At the HSE06+D3(BJ) level, In2SSeTe (Pm) shows an electron effective mass m* of 0.15 m0.
At the r²SCAN level, Li4RaB2N4 (C2/c) shows a hole effective mass at 9° from the normal to the ab plane of 0.73 m0, a m_h* (9° from a) of 2.3 m0 and a m_h* (∥ b) of 5.1 m0.